Simulation summary

| crystal | space group | functional | me* at 11° from the (100) plane normal [m0] | b-axis electron effective mass [m0] | electron effective mass at 11° from the c axis [m0] |
|---|---|---|---|---|---|
| NaNpWO4(SO4) | C2 | DFT (r2SCAN) | 3.9 | 5.0 | 14 |